Calculated properties

Compound & Symmetry & Functional & Result & expt. \\
\hline
tetragonal SnIn$_{2}$Mg$_{3}$ & #123 & DFT (r2SCAN) & energy above hull 68 meV/atom; cohesive energy 2.31 eV/atom; states at Fermi level 0.36 per eV per atom; unenhanced Sommerfeld coefficient 5.10 mJ/(mol K²); density 5.09 g/cm³; formation energy with spin-orbit coupling -0.116 eV/atom & - \\
hexagonal AlMgLa & #186 & DFT (r2SCAN) & energy above hull 48 meV/atom; cohesive energy 3.38 eV/atom; states at Fermi level 0.19 per eV per atom; unenhanced Sommerfeld coefficient 1.35 mJ/(mol K²); density 3.87 g/cm³ & - \\
monoclinic Sn$_{3}$AgBa$_{3}$ & #12 & DFT (r2SCAN) & energy above hull 22 meV/atom; cohesive energy 3.39 eV/atom; states at Fermi level 0.40 per eV per atom; unenhanced Sommerfeld coefficient 6.51 mJ/(mol K²); density 5.70 g/cm³; formation energy with spin-orbit coupling -0.714 eV/atom & - \\
monoclinic Sn$_{3}$Mo$_{2}$Zr$_{4}$C$_{3}$ & #15 & DFT (r2SCAN) & energy above hull 76 meV/atom; cohesive energy 6.12 eV/atom; states at Fermi level 0.52 per eV per atom; unenhanced Sommerfeld coefficient 14.6 mJ/(mol K²); density 7.84 g/cm³; formation energy with spin-orbit coupling -0.570 eV/atom & - \\
La4GeP2Se & P2/m & r2SCAN+rVV10 & energy above hull 18 meV/atom; cohesive energy 5.60 eV/atom; states at Fermi level 0.16 per eV per atom; unenhanced Sommerfeld coefficient 2.96 mJ/(mol K²); density 5.61 g/cm³ & - \\
CrMnFeAl & R3m & DFT (r2SCAN) & energy above hull 160 meV/atom; cohesive energy 3.76 eV/atom; states at Fermi level 0.48 per eV per atom; unenhanced Sommerfeld coefficient 4.52 mJ/(mol K²); density 6.11 g/cm³ & - \\
ScAgZnGa & F-43m & DFT (r2SCAN) & energy above hull 149 meV/atom; cohesive energy 3.12 eV/atom; states at Fermi level 0.37 per eV per atom; unenhanced Sommerfeld coefficient 3.48 mJ/(mol K²); density 7.08 g/cm³ & - \\
La4GeP2S & P2/m & r2SCAN+rVV10 & energy above hull 28 meV/atom; cohesive energy 5.68 eV/atom; states at Fermi level 0.15 per eV per atom; unenhanced Sommerfeld coefficient 2.72 mJ/(mol K²); density 5.39 g/cm³ & - \\
tetragonal FeNdSi & #129 & DFT (r2SCAN) & energy above hull 67 meV/atom; states at Fermi level 0.68 per eV per atom; unenhanced Sommerfeld coefficient 4.80 mJ/(mol K²); density 6.42 g/cm³; net moment without 4f moments 0.00 μB per formula unit & - \\
rhombohedral PtPd$_{2}$Ni$_{6}$Ca$_{3}$ & #166 & DFT (r2SCAN) & energy above hull 55 meV/atom; cohesive energy 4.34 eV/atom; states at Fermi level 0.57 per eV per atom; unenhanced Sommerfeld coefficient 16.1 mJ/(mol K²); density 7.85 g/cm³; formation energy with spin-orbit coupling -0.331 eV/atom & - \\
Y8Sn5P & I-4 & DFT (r2SCAN) & energy above hull 77 meV/atom; cohesive energy 4.72 eV/atom; states at Fermi level 0.62 per eV per atom; unenhanced Sommerfeld coefficient 20.3 mJ/(mol K²); density 5.74 g/cm³; formation energy with spin-orbit coupling -0.959 eV/atom & - \\
rhombohedral Ga$_{7}$Ag$_{2}$Ca$_{3}$ & #166 & DFT (r2SCAN) & energy above hull 79 meV/atom; cohesive energy 3.05 eV/atom; states at Fermi level 0.34 per eV per atom; unenhanced Sommerfeld coefficient 9.6 mJ/(mol K²); density 5.79 g/cm³ & - \\
orthorhombic PtCeGe$_{2}$ & #71 & DFT (r2SCAN) & energy above hull 0.0 meV/atom; cohesive energy 5.31 eV/atom; states at Fermi level 0.54 per eV per atom; unenhanced Sommerfeld coefficient 5.12 mJ/(mol K²); density 9.82 g/cm³; formation energy with spin-orbit coupling -0.950 eV/atom & - \\
trigonal RuScBiO$_{6}$ & #163 & DFT (r2SCAN) & energy above hull 46 meV/atom; cohesive energy 5.12 eV/atom; states at Fermi level 0.12 per eV per atom; unenhanced Sommerfeld coefficient 2.61 mJ/(mol K²); density 6.64 g/cm³; formation energy with spin-orbit coupling -1.766 eV/atom & - \\
orthorhombic Li$_{9}$Ge$_{4}$ & #63 & DFT (r2SCAN) & energy above hull 11 meV/atom; cohesive energy 2.66 eV/atom; states at Fermi level 0.19 per eV per atom; unenhanced Sommerfeld coefficient 5.9 mJ/(mol K²); density 2.91 g/cm³ & density 2.71 g/cm³ (single crystal, X-ray density, X-ray diffraction) \\
orthorhombic AlInSc$_{2}$ & #47 & DFT (r2SCAN) & energy above hull 14 meV/atom; cohesive energy 4.01 eV/atom; states at Fermi level 0.51 per eV per atom; unenhanced Sommerfeld coefficient 4.76 mJ/(mol K²); density 4.63 g/cm³ & - \\